DFT results

| formula | space group | method | result |
|---|---|---|---|
| SrNi$_4$Al$_8$ | I4/mmm | r2SCAN | Ni 3d PDOS per atom integrated over occupied states 8.9; E$_F$-referenced center of mass of the occupied Ni 3d partial DOS -2.20 eV; Al 3p PDOS per atom integrated over occupied states 2.4; E$_F$-referenced center of mass of the occupied Al 3p partial DOS -3.75 eV |
| Cd$_2$Sc$_2$O$_5$ | C2/m | r2SCAN | density 5.62 g/cc; energy relative to competing phases 41 meV/atom; atomization energy per atom 5.37 eV per atom |